Simulation summary

Formula; Space group; Functional; Result
orthorhombic MoCaO3; -; r2SCAN+U; "unit-cell volume 239.8 Å³; number of atoms in the cell 20; volume per atom 11.99 Å³"
ZnCu4Mg5; P4/mmm; r2SCAN meta-GGA; "unit cell volume 155.3 Å³; number of formula units Z 1"
LiNbO3-type ZnGeO3; R3c; rigid-ion Morse (force field); "volume of the unit cell (hexagonal axes) 283.4 Å³; number of formula units Z 6; volume per atom 9.447 Å³"
MoCu3RuNi3; Pmm2; r2SCAN meta-GGA; "cell volume 95.77 Å³; number of formula units Z 1; volume per atom 11.97 Å³"
PdNbTiHf; P4mm; r2SCAN meta-GGA; cell volume V (Z = 1) 70.56 Å³
SrGeC3; P6/mmm; r2SCAN meta-GGA; "unit cell volume 152.4 Å³; number of formula units Z 2"
Tl2Pd3S2; R-3m; r2SCAN meta-GGA; "conventional cell volume (hexagonal axes, Z = 3) 424.4 Å³; volume per atom 20.21 Å³"
HfSc2S4; Cmmm; HSE12s; unit-cell volume (14 atoms) 272.6 Å³
NaC; I4_1/acd; PBEsol+D3(BJ); volume of the unit cell (32 atoms) 536.6 Å³
BiAuPtPd; F-43m; r2SCAN meta-GGA; "unit cell volume 294.2 Å³; number of formula units Z 4"
NiRu; P4/mmm; PET-OMat-S (machine-learned potential); "cell volume V (2 atoms) 24.67 Å³; volume per atom 12.33 Å³"
body-centered cubic Rb; -; BLYP; "unit-cell volume 190.1 Å³; number of atoms in the cell 2"
CrMgO4; R-3c; r2SCAN0; "unit-cell volume (hexagonal axes) 1444 Å³; number of atoms in the cell 108"
Ti6Si2B; P-62m; DFT (PBE); "conventional cell volume (Z = 1) 132.4 Å³; volume per atom 14.71 Å³"
AgRh7; Fm-3m; PET-OMAD-S (machine-learned potential); volume of the unit cell (32 atoms) 441.8 Å³
C8H5Cl2NO; P2_1/c; r2SCAN+rVV10; volume of the unit cell (68 atoms) 799.7 Å³
ZrSnS3Se; P3m1; PET-OMAD-S+D3(BJ) (machine-learned potential); "unit cell volume (Z = 1) 128.9 Å³; volume per atom 21.49 Å³"
Ru2GeSi; P2_1; DFT (PBE); "cell volume V 111.7 Å³; number of formula units Z 2; volume per atom 13.97 Å³"
Ti3HfN4; Pmmm; GFN1-xTB (tight binding); "volume of the conventional unit cell 75.10 Å³; number of atoms in the cell 8"
WCaBa2O6; I4/m; SCAN; "cell volume 295.8 Å³; number of formula units Z 2"
Zr4As5P3; Pm; DFT-LDA; "unit cell volume 210.5 Å³; number of atoms in the cell 12"
GeO2; P2_13; MACE-MPA-0 (machine-learned potential); cell volume (24 atoms) 410.1 Å³
ZnMn3; P4/mmm; r2SCAN meta-GGA; "unit cell volume 58.16 Å³; number of formula units Z 1; volume per atom 14.54 Å³"
TlSrB2O6; R-3; MACE-MPA-0 (machine-learned potential); "unit cell volume (hexagonal axes, 30 atoms) 407.3 Å³; volume per atom 13.58 Å³"